{"formula": "Ag6BaZn6", "sg": "Immm", "xc": "r2SCAN", "ε_2^inter(3 eV)": 6.9, "ε_2^inter(5 eV)": 4.5}